formula	space group	functional	remark	result	measured
In2NP	P3m1	r²SCAN	-	lattice parameter along the a axis 3.852 Å; unit-cell edge length c 12.64 Å; density 5.613 g/cm^3; mean nearest-neighbour (NN) spacing 2.293 Å; minimum distance from N to its nearest neighbors 2.155 Å; distance from nitrogen to the furthest atom in its first coordination sphere 2.291 Å	-
ScHf4In5	P4/mmm	r²SCAN	-	ρλ figure of merit along the worst transport axis 24.3 ×10⁻¹⁶ Ω m²; spin polarization of the current 4 %	-
Co2MnGa(100)/Ba2ZnN2(001) interface	-	r2SCAN+rVV10	-	shortest distance across the interface 3.41 Å; potential step due to the interface dipole 2.70 eV	-
Sb0.4Se0.32Te0.28 glass	-	r2SCAN+rVV10	a learned potential made the glass	phonon heat capacity C_v(500 K) in the harmonic approximation 0.225 J/(g K); phonon heat capacity C_v(600 K) in the harmonic approximation 0.226 J/(g K)	-
caesium-I	-	optB86b-vdW	from a calculation that gave no moduli	elastic constant C44 1.4 GPa; elastic constant C66 1.4 GPa	C44 = 1.44 GPa (bcc, single crystal, 280 K)
PrRhNiSnSb	P4/nmm	PET-OMat-S (machine-learned potential)	-	formation enthalpy -0.72 eV atom⁻¹	-
Hf2Pt4Zn3	C2/m	r²SCAN	-	5d-projected local density of states at the Fermi level per eV per hafnium atom 0.48; 5d-projected local density of states at the Fermi level per eV per platinum atom 0.14; 3d-projected local density of states at the Fermi level per eV per zinc atom 0.008	-
KSmS2(0001)/CaBr2(010) heterojunction	-	r2SCAN+rVV10 with HSE06 band edges	4f levels left out	VBO (KSmS2 − CaBr2) 5.18 eV; CBO (KSmS2 − CaBr2) 2.39 eV	-